compound	space group	functional	computed electronic band gap [eV]
trigonal PtZnSbO6	P-31c	DFT-HSE06	0.00
monoclinic Sn2ZnSe4	C2	r²SCAN+rVV10	0.26